DFT results

Formula & Symmetry & Functional & Result \\
\hline
Ni$_3$Pd$_2$Fe$_4$Mn & P4mm & PET-OMat-S (machine-learned potential) & conventional cell volume 123.5 Å³; number of formula units Z 1 \\
Al$_2$PtHf$_6$ & P$\bar{6}$2m & LAK & conventional cell volume (9 atoms) 186.0 Å³; volume per atom 20.67 Å³ \\
V6CN5 & P2/m & DFT-PBEsol & conventional cell volume (Z = 1) 102.0 Å³ \\
Mg2Y6GaSi3 & I4mm & DFT (r2SCAN) & conventional cell volume (Z = 2) 568.8 Å³ \\
Co3Ge4Si3 & Im-3m & DFT (r2SCAN) & conventional cell volume 544.4 Å³; number of formula units Z 4 \\
ReHgO$_3$ & P4mm & r2SCAN+rVV10 & conventional cell volume (20 atoms) 308.8 Å³; volume per atom 15.44 Å³ \\
Cd$_2$HgSeTe$_2$ & Imm2 & DFT-PBEsol & conventional cell volume 388.3 Å³; number of formula units Z 2 \\
Ir2Zn3 & R-3m & DFT (r2SCAN) & conventional cell volume (hexagonal axes, 15 atoms) 205.7 Å³; volume per atom 13.71 Å³ \\